1. A15 niobium: PBEsol volume of the conventional unit cell 143.2 Å³, number of atoms in the cell 8
2. KNaZrS3 (C2/c): r2SCAN+rVV10 volume of the conventional unit cell (24 atoms) 622.6 Å³
3. SmOs4B4 (P42/n): r2SCAN volume of the conventional unit cell (18 atoms) 228.2 Å³, volume per atom 12.68 Å³
4. orthorhombic Cs2Mn3Te4 (C222, #21): r2SCAN+rVV10 volume of the conventional unit cell 621.2 Å³, number of formula units Z 2, volume per atom 34.51 Å³
5. triclinic ordered Ba1.5Sr0.5C3 (P-1, #2): r2SCAN+rVV10 volume of the conventional unit cell (20 atoms) 389.6 Å³
6. dolomite calcium magnesium carbonate (R-3, #148): r2SCAN0 volume of the conventional unit cell (hexagonal axes, Z = 3) 314.7 Å³
7. orthoenstatite magnesium metasilicate: r2SCAN volume of the conventional unit cell 831.2 Å³, number of formula units Z 16, volume per atom 10.39 Å³
8. orthorhombic InGaAs2 (Cmmm, #65): LDA volume of the conventional unit cell 417.6 Å³, number of formula units Z 4
9. tetragonal CuNb2Sb3 (P-4m2, #115): r2SCAN-L volume of the conventional unit cell (Z = 1) 120.0 Å³
10. Cu2S3 (Fdd2): PET-OMat-S (machine-learned potential) volume of the conventional unit cell 730.3 Å³, number of formula units Z 8, volume per atom 18.26 Å³
11. Ca8NbMo7O32 (P-4): r2SCAN+U volume of the conventional unit cell 621.6 Å³, number of atoms in the cell 48
12. Mn2CuAuIn8 (P422): PET-OMat-S (machine-learned potential) (remark: not the ground state) volume of the conventional unit cell 249.0 Å³, number of atoms in the cell 12
13. ReSSe (R3m): optB88-vdW volume of the conventional unit cell (hexagonal axes, Z = 3) 174.0 Å³
14. TaWS2Te2 (Cm): vdW-DF-cx volume of the conventional unit cell (Z = 2) 259.3 Å³
15. GeSiO4 (P3121): r2SCANh volume of the conventional unit cell 234.2 Å³, number of formula units Z 3
16. trigonal Au3In2Sn4 (P3m1, #156): r2SCAN volume of the conventional unit cell (9 atoms) 221.8 Å³